Calculated properties

ZrTiCo2Ge2 (Cm); PBEsol; unit cell volume (12 atoms): 173.1 Å³; volume per atom: 14.42 Å³
hexagonal N3 Y1 Zn3 (P6_3/mmc); PBEsol; unit cell volume: 169.5 Å³; number of atoms in the cell: 14; volume per atom: 12.11 Å³
orthorhombic Cr1 Nb5 (Cmmm); HSE06; unit cell volume: 201.7 Å³; number of formula units Z: 2
tetragonal Mg4 O7 Zn3 (I4/mmm); r2SCAN; unit cell volume: 265.5 Å³; number of formula units Z: 2
tetragonal Mg1 O2 Sn1 (P4mm); PBE+D3(BJ) (remark: doubtful); unit cell volume: 68.36 Å³; number of atoms in the cell: 4
Ga3AlN4 (Cm); r2SCAN; unit cell volume: 189.4 Å³; number of formula units Z: 2
Sm2TlTe (Cmcm); HSE06; unit cell volume: 482.2 Å³; number of atoms in the cell: 16
orthorhombic titanium(II) telluride (TiTe) (Pnma); PET-MAD-S 1.6 (machine-learned potential); unit cell volume: 172.2 Å³; number of atoms in the cell: 8
orthorhombic Cu1 Hf4 Si3 (Pmm2); r2SCAN; unit cell volume: 136.2 Å³; number of formula units Z: 1
rhombohedral Br4 Hg1 Mn1 (R-3m); r2SCAN+rVV10; unit cell volume (hexagonal axes): 504.2 Å³; number of formula units Z: 3
tetragonal Cd1 Cs1 Na1 S2 (I-4m2); PBEsol; unit cell volume (10 atoms): 270.3 Å³
tetragonal Ni1 Pt9 Ta2 (P4/mmm); SevenNet-0 (machine-learned potential); unit cell volume (Z = 1): 185.9 Å³
ScO2 (I41/amd); PBEsol; unit cell volume (Z = 4): 164.3 Å³
tetragonal Cu4 Ni3 (I4/mmm); PBEsol; unit cell volume (Z = 2): 152.3 Å³
CaSn4Se6 (Cmm2); PET-OMat-S (machine-learned potential); unit cell volume (22 atoms): 623.4 Å³
tetragonal Ba1 F1 Li1 Te1 (P4/nmm); PBEsol; unit cell volume: 190.4 Å³; number of atoms in the cell: 8
monoclinic Ag2 As1 Cs1 P1 Rb3 (Pm); r2SCAN; unit cell volume: 266.2 Å³; number of formula units Z: 1
trigonal manganese ditelluride (MnTe2) (P-3m1); rVV10; unit cell volume: 80.33 Å³; number of formula units Z: 1
YSc2InN (P4/mmm); r2SCAN+D3(BJ)-ATM; unit cell volume (Z = 1): 95.30 Å³
D022 tantalum trialuminide; MACE-MPA-0 (a learned potential that was trained on PBE), at its own relaxed structure and not DFT's; unit cell volume: 122.3 Å³; number of formula units Z: 2; volume per atom: 15.29 Å³
ReO3-type scandium(III) fluoride; PBEsol; unit cell volume (4 atoms): 65.00 Å³
monoclinic Cl1 Hf1 I1 (C2/m); r2SCAN+rVV10; unit cell volume: 315.7 Å³; number of formula units Z: 4; volume per atom: 26.31 Å³
CoGa2Al6 (P-62m); r2SCAN; unit cell volume: 140.2 Å³; number of formula units Z: 1; volume per atom: 15.58 Å³
cubic F6 Ga1 K1 Tl2 (Fm-3m); PBEsol; unit cell volume (40 atoms): 674.3 Å³
rock-salt ScSe (Fm-3m); PBE; unit cell volume: 164.7 Å³; number of formula units Z: 4
tetragonal As1 B5 N4 (I-4); PBEsol; unit cell volume (Z = 2): 143.8 Å³
rhombohedral As1 P3 (R-3m); LDA; unit cell volume (hexagonal axes): 402.9 Å³; number of atoms in the cell: 24
orthorhombic Mo2 N5 Y1 (Cmce); r2SCAN; unit cell volume: 691.2 Å³; number of atoms in the cell: 64
litharge (plumbous oxide); rev-vdW-DF2; unit cell volume (Z = 2): 81.95 Å³; volume per atom: 20.49 Å³
metallic silver (Ag); PBEsol; unit cell volume (4 atoms): 66.55 Å³
tetragonal Ga2 N1 Sb1 (P-4m2); PBE; unit cell volume (4 atoms): 78.49 Å³
monoclinic As1 In6 P2 Sb3 (C2/m); PET-MAD-S 1.6 (machine-learned potential); unit cell volume: 593.9 Å³; number of atoms in the cell: 24; volume per atom: 24.75 Å³